formula & symmetry & system & method & remark & result & observed \\
\hline
tetragonal LaAcO$_{2}$Te & I4mm, tetragonal & T/K = 600 & DFT-r2SCAN & - & lattice thermal conductivity within one 100 nm grain (a) 3.2 W/(m K); lattice thermal conductivity within one 100 nm grain (b) 3.2 W/(m K); lattice thermal conductivity within one 100 nm grain (c) 1.1 W/(m K) & - \\
chalcopyrite ZnGeSb$_{2}$ & - & (1 0 1) slab & HSE06, as a correction to r²SCAN & about 0.4 eV more on a face of like energy & surface ionisation energy by HSE06 4.37 eV; surface electron affinity by HSE06 3.68 eV & - \\
HfSnO4 & Cmmm & -3% biaxial strain in the (001) plane & PET-OMAD-S (machine-learned potential) & - & volume 12 Å³/atom & - \\
hexagonal Li$_{5}$Ni$_{3}$N$_{3}$ & P$\bar{6}$2m, hexagonal & - & DFT-r2SCAN & - & elastic constant (C11) 95.1 GPa; elastic constant (C12) 21.9 GPa; elastic constant (C13) 31.9 GPa; elastic constant (C33) 614 GPa; elastic constant (C44) 26.5 GPa & - \\
hexagonal ScIr$_{3}$B$_{4}$ & P6$_{3}$/m, hexagonal & - & DFT-r2SCAN & - & shear modulus 115 GPa; Young's modulus 304 GPa; Poisson ratio 0.32; density 12.8 g/cm³; hydrostatic bulk modulus 275 GPa; universal anisotropy index 0.12 & - \\
KI & Fm-3m & - & SCAN & - & isotropic shear modulus 6.79 GPa; isotropic Young's modulus 17.3 GPa; isotropic Poisson's ratio 0.277; elastic constant C11 32.0 GPa; elastic constant C12 3.4 GPa; elastic constant C13 3.4 GPa & shear modulus 6.2 GPa (cubic), Young's modulus 15.34 GPa (NaCl structure, polycrystal, 298 K, Voigt-Reuss-Hill average of single-crystal constants, from single-crystal elastic constants), Poisson's ratio 0.289 (rock salt, single crystal, 295 K, Hill average of single-crystal constants, ultrasonic pulse), C11 26.7 GPa (adiabatic), C12 4.3 GPa (adiabatic) \\
tetragonal MgZr$_{2}$MoN$_{4}$ & I$\bar{4}$m2, tetragonal & - & DFT-PBEsol & - & shear modulus 159 GPa; Young's modulus 397 GPa & - \\
orthorhombic Mg$_{3}$CdO$_{4}$ & Pmmm, orthorhombic & T/K = 300 & DFT-r2SCAN & - & frequency below which heat is carried in 100 nm grains (50%) 135 cm-1; frequency below which heat is carried in 100 nm grains (90%) 377 cm-1 & - \\
monoclinic BaAg$_{2}$GeSeS$_{3}$ & Cm, monoclinic & - & r²SCAN + SOC & The undoped crystal's own electrons and holes change the coefficient by 10 μV/K or more up to 10¹⁸ per cm³ at 900 K, and the second set's often at heavier doping and lower temperature too. Those values hang on the gap, and on giving electrons and holes the same relaxation time. r2SCAN usually makes a gap too narrow. HSE06 gives these bands a gap of 1.44 eV & undoped conductivity over relaxation time (600 K) 0.00068 ×10¹⁸ per Ω m s; undoped conductivity over relaxation time (900 K) 0.019 ×10¹⁸ per Ω m s & - \\
orthorhombic TeSeO$_{4}$ & Ima2, orthorhombic & (100) biaxial strain, ε = -1.5% & DFT-HSE06 & - & calculated band gap 4.0 eV & - \\
cubic Mg$_{3}$ZnN & Pm$\bar{3}$m, cubic & - & mBEEF & - & volume 15 Å³/atom & - \\
orthorhombic BaMgTe$_{2}$O$_{7}$ & Ama2, orthorhombic & n-type conduction & HSE06 + SOC & - & Seebeck coefficient at 300 K (doping 1e+18 per cm³) -568 μV/K; Seebeck coefficient at 300 K (doping 1e+19 per cm³) -370 μV/K; Seebeck coefficient at 300 K (doping 1e+20 per cm³) -174 μV/K; Seebeck coefficient at 300 K (doping 1e+21 per cm³) -32 μV/K & - \\
cubic RuAl$_{2}$ & Fm$\bar{3}$m, cubic & - & r²SCAN+rVV10 & - & energy of formation -0.3 eV/atom & - \\
monoclinic Rb$_{2}$PoSe$_{4}$ & C2/m, monoclinic & - & r²SCAN+rVV10 & - & energy above hull 0.0 meV/atom; cohesive energy 2.90 eV/atom; density 5.08 g/cm³; formation energy with spin-orbit coupling -0.764 eV/atom & - \\
interface between ScAs and BeTe(001) & - & - & r²SCAN with HSE06 band edges & this method failed a lab check: a barrier's change between two contacts on one III–V crystal; this method failed a lab check: a barrier's change between two nitrides or other such compounds on Si or Ge & electron barrier 1.69 eV; hole barrier 0.72 eV & - \\
Pd8Bi2P & Immm & - & DFT-r2SCAN & - & elastic constant (C11) 203 GPa; elastic constant (C12) 110 GPa; elastic constant (C13) 111 GPa; elastic constant (C22) 177 GPa; elastic constant (C23) 116 GPa; elastic constant (C33) 162 GPa & - \\